Simulation summary

compound; symmetry; method; result
zinc-blende InP; -; GFN1-xTB (tight binding); unit cell volume (Z = 4) 213.3 Å³
Ca2ThTeS3; Amm2, no. 38; r²SCAN+D3(BJ)-ATM; "unit cell volume 399.2 Å³; number of formula units Z 2"
Na3SeH; Pm-3m, no. 221; rVV10; "unit cell volume 92.66 Å³; number of formula units Z 1"
Ge2BiSb3Te8; Pm, no. 6; rev-vdW-DF2; conventional cell volume (Z = 1) 440.9 Å³
TiRhNiAl; F-43m; PBEsol; "conventional cell volume 211.6 Å³; number of atoms in the cell 16"
MgCl2; P4_2/mnm, no. 136; PBE+D3; "volume of the unit cell 135.2 Å³; number of atoms in the cell 6; volume per atom 22.53 Å³"
MnFeCo4P2; P4/nmm; r²SCAN; "unit cell volume 176.8 Å³; number of formula units Z 2"
Cu4SnGe; Cmcm, no. 63; r²SCAN; "unit cell volume 345.4 Å³; number of formula units Z 4"
GdPSeS3; P21/m; r²SCAN+rVV10; conventional cell volume (Z = 2) 288.2 Å³
Rb3NaAu2As2; Pm, no. 6; PET-MAD-S 1.6 (machine-learned potential); "conventional cell volume 245.3 Å³; number of atoms in the cell 8; volume per atom 30.66 Å³"
BiVO4; P4/nbm, no. 125; r²SCAN; "cell volume 151.2 Å³; number of formula units Z 2"
Ag5Al4; Cmcm; r²SCAN; cell volume (Z = 4) 589.7 Å³